Simulation summary

[HSE06] FeRh₂Ge, (100) surface slab, ≈8-Å-thick layer with the outermost Fe substituted by Ru, indices in the ordered crystal's lattice basis: net moment = 0.94 μB/atom
[r2SCAN] Ag₃IrO₄ (P4₁22): net moment = 0.00 μB/atom
[r2SCAN+rVV10] PdUCl₆ (C2/m): net moment = 0.00 μB/atom
[r2SCAN] Sr₂GdOsO₆ (C2/m): net moment = 0.00 μB/atom
[PBEsol] Zr₂GaSb₃ (P4̄m2): net moment = 0.00 μB/atom
[r2SCAN] Li₆CuF₈ (I4/mmm): net moment = 0.07 μB/atom
[LDA] CrRu₅Si₄ (P4/mmm) (remark: not the ground state): net moment = 0.00 μB/atom
[r2SCAN+rVV10] KTlTcCl₆ (P3̄1c): net moment = 0.00 μB/atom
[r2SCAN+U] LiBaV₂Si₄O₁₂ (C2/m): net moment = 0.00 μB/atom
[revTPSS] Hf₃Os₂AuHg (Cmmm): net moment = 0.00 μB/atom
[LDA] Ru₄FeGa₅ (P4/mmm): net moment = 0.12 μB/atom
[r2SCAN] TiNbPd₂ (Pmmm): net moment = 0.00 μB/atom
[r2SCAN] Dy₂S₃ (R3̄c) (remark: 4f moments left out): net moment = 0.00 μB/atom
[SOGGA] CoPd₃ (P4/mmm), +1% biaxial strain parallel to (001): net moment = 0.74 μB/atom; vs measured: unstrained CoPd3 (phase not stated): saturation moment per atom 0.84 μB
[r2SCAN] TaCo4Zn3 (I4/mmm): net moment = 0.00 μB/atom
[r2SCAN] CeCr₂Al₂₀ (Fd3̄m): net moment = 0.13 μB/atom
[r2SCAN] ZrNbHgC (P3̄m1): net moment = 0.00 μB/atom
[HSEsol] Cs₄Sc₄TaP₇S₂₈ (P1): net moment = 0.00 μB/atom
[r2SCAN] HfZrC (C2/m): net moment = 0.00 μB/atom
[r2SCAN+rVV10] Si2Sb3 (Cmce): net moment = 0.00 μB/atom
[r2SCAN+U] RbCdUBr₆ (P3̄1c): net moment = 0.33 μB/atom
[HSE06] CoPd₂ (Cmcm): net moment = 0.95 μB/atom
[r2SCAN] Pd₃InSi₄ (Cm): net moment = 0.00 μB/atom
[r2SCAN+rVV10] Cd₅OS₄ (I4̄m2): net moment = 0.00 μB/atom
[r2SCAN] TaW₂Fe₉ (R3̄m): net moment = 1.72 μB/atom
[r2SCAN] Ce2Y3PuS6 (C2/m): net moment = 0.66 μB/atom
[r2SCAN+rVV10] Zn₂OS (P4₁2₁2): net moment = 0.00 μB/atom
[r2SCAN+rVV10] MgZrO₃ (R3̄): net moment = 0.00 μB/atom
[r2SCAN] Cu2BeSnSe4 (I-4): net moment = 0.00 μB/atom
[LDA] FePt₄PdSb (P4/mmm): net moment = 0.00 μB/atom
[r2SCAN] Ac3Re2O10 (C2/m): net moment = 0.00 μB/atom
[r2SCAN] LaBi7Sc7SbO24 (R3): net moment = 0.00 μB/atom